Computed values

At the r²SCAN level, Ir3Se6Br2 (R-3) shows a total magnetic moment per formula unit of 0.00 μB.
According to r²SCAN+rVV10, Zn2SiO4-III (Pnma, No. 62) has a total magnetic moment of 0.00 μB per formula unit.
According to r²SCANh, Ti5K9ON9 (Ima2, No. 46) has a total magnetic moment per formula unit of 0.00 μB.
At the r²SCAN+rVV10 level, MoCoNiS4 (I-42d, No. 122) shows a magnetic moment per formula unit of 1.1 μB.
At the r²SCAN level, RhLuO3 (R-3, No. 148) shows a total spin moment of 0.00 μB per formula unit.
According to LDA, Pd3Co3Fe (Imm2, No. 44) (remark: another spin order may be lower) has a total spin moment of 8.95 μB/formula unit.
According to PBEsol, ScCuCr2S4 (P4/mmm) has a magnetic moment of 0.00 μB per formula unit.
According to r²SCAN+rVV10, Ba3Rh2F12 (Pn-3m) has a net moment per formula unit of 0.00 μB.
According to r²SCAN+rVV10, AuTl4Br3 (I-43m, No. 217) has a total spin moment of 0.00 μB/formula unit.
According to LDA, MnCa2SbO6 (C2/m, No. 12) (remark: not the ground state) has a total moment μ_tot of 4.0 μB per formula unit.
According to r²SCAN, SrSc4Mg5 (P4/mmm) has a total magnetic moment of 0.47 μB/formula unit.
At the r²SCAN+rVV10 level, Ge4TeSe3 (Pmn21) shows a magnetic moment of 0.00 μB per formula unit.